compound & symmetry & theory & result \\
\hline
Ti3Mo2Al & P4/mmm & r2SCAN meta-GGA & E above hull 44 meV per atom; cohesive energy per atom 5.05 eV atom⁻¹; DOS at EF 0.90 per eV per atom; bare electronic specific heat coefficient γ 12.78 mJ/(mol K²); ρ 6.27 g/cm³ \\
La2MnCo3 & Cmcm & r2SCAN meta-GGA & E above hull 194 meV per atom; cohesive energy per atom 4.13 eV atom⁻¹; DOS at EF 0.90 per eV per atom; bare electronic specific heat coefficient γ 12.72 mJ/(mol K²); ρ 7.91 g/cm³ \\
HfTi5C5 & C2/m & r2SCAN meta-GGA & E above hull 75 meV per atom; cohesive energy per atom 7.09 eV atom⁻¹; DOS at EF 0.34 per eV per atom; bare electronic specific heat coefficient γ 8.9 mJ/(mol K²); ρ 6.24 g/cm³; DFT+SOC formation energy -0.920 eV atom⁻¹ \\
Ce1 N6 Th5 & C2/m & r2SCAN meta-GGA & E above hull 0.0 meV per atom; cohesive energy per atom 6.94 eV atom⁻¹; DOS at EF 0.48 per eV per atom; bare electronic specific heat coefficient γ 13.7 mJ/(mol K²); ρ 11.15 g/cm³; DFT+SOC formation energy -1.731 eV atom⁻¹ \\
ordered La2AsTe0.5Se0.5 & P2/m & r2SCAN+rVV10 & E above hull 13 meV per atom; cohesive energy per atom 5.53 eV atom⁻¹; DOS at EF 0.41 per eV per atom; bare electronic specific heat coefficient γ 3.84 mJ/(mol K²); ρ 6.27 g/cm³; DFT+SOC formation energy -1.995 eV atom⁻¹ \\
TbGa6 & P4/nbm & r2SCAN meta-GGA & E above hull 0.0 meV per atom; DOS at EF 0.13 per eV per atom; bare electronic specific heat coefficient γ 2.17 mJ/(mol K²); ρ 7.26 g/cm³ \\
As3 Fe4 Ge1 & Pm & r2SCAN meta-GGA & E above hull 59 meV per atom; cohesive energy per atom 3.94 eV atom⁻¹; DOS at EF 0.49 per eV per atom; bare electronic specific heat coefficient γ 9.20 mJ/(mol K²); ρ 7.74 g/cm³ \\
C1 Cr1 Ge1 Mn2 & I4/mcm & r2SCAN meta-GGA & E above hull 60 meV per atom; cohesive energy per atom 4.34 eV atom⁻¹; DOS at EF 0.52 per eV per atom; bare electronic specific heat coefficient γ 6.20 mJ/(mol K²); ρ 6.90 g/cm³ \\
Au5 Ca6 Rh1 & Immm & r2SCAN meta-GGA & E above hull 45 meV per atom; cohesive energy per atom 3.66 eV atom⁻¹; DOS at EF 0.58 per eV per atom; bare electronic specific heat coefficient γ 16.3 mJ/(mol K²); ρ 8.06 g/cm³; DFT+SOC formation energy -0.735 eV atom⁻¹ \\
Fe3 Nb1 & Fm-3m & r2SCAN meta-GGA & E above hull 53 meV per atom; cohesive energy per atom 5.08 eV atom⁻¹; DOS at EF 0.64 per eV per atom; bare electronic specific heat coefficient γ 6.04 mJ/(mol K²); ρ 8.27 g/cm³ \\
La3ScAl8 & R3m & r2SCAN meta-GGA & E above hull 37 meV per atom; cohesive energy per atom 4.21 eV atom⁻¹; DOS at EF 0.70 per eV per atom; bare electronic specific heat coefficient γ 19.8 mJ/(mol K²); ρ 4.39 g/cm³ \\
Al1 Rh1 Y1 & Pnma & r2SCAN meta-GGA & E above hull 17 meV per atom; cohesive energy per atom 5.32 eV atom⁻¹; DOS at EF 0.47 per eV per atom; bare electronic specific heat coefficient γ 3.36 mJ/(mol K²); ρ 6.36 g/cm³ \\
Sc6TeSe3S2 & C2/m & r2SCAN meta-GGA & E above hull 88 meV per atom; cohesive energy per atom 5.12 eV atom⁻¹; DOS at EF 0.58 per eV per atom; bare electronic specific heat coefficient γ 16.3 mJ/(mol K²); ρ 4.75 g/cm³; DFT+SOC formation energy -1.791 eV atom⁻¹ \\
Zr8Bi & I4/mmm & r2SCAN meta-GGA & E above hull 41 meV per atom; cohesive energy per atom 5.41 eV atom⁻¹; DOS at EF 1.12 per eV per atom; bare electronic specific heat coefficient γ 23.76 mJ/(mol K²); ρ 7.42 g/cm³; DFT+SOC formation energy -0.090 eV atom⁻¹ \\
B3 Co10 Ti1 & Fm-3m & r2SCAN meta-GGA & E above hull 91 meV per atom; cohesive energy per atom 5.23 eV atom⁻¹; DOS at EF 0.75 per eV per atom; bare electronic specific heat coefficient γ 24.8 mJ/(mol K²); ρ 7.99 g/cm³ \\
Pt3 Ti1 Zn2 & P-3m1 & r2SCAN meta-GGA & E above hull 84 meV per atom; cohesive energy per atom 4.84 eV atom⁻¹; DOS at EF 0.53 per eV per atom; bare electronic specific heat coefficient γ 7.50 mJ/(mol K²); ρ 14.38 g/cm³; DFT+SOC formation energy -0.703 eV atom⁻¹ \\